* Li2CdBr4 (P-42m): MACE-MPA-0 (machine-learned potential) bulk modulus 12 GPa
* FePdSb2 (No. 164): r²SCAN+rVV10 net magnetization 0.00 μ_B/atom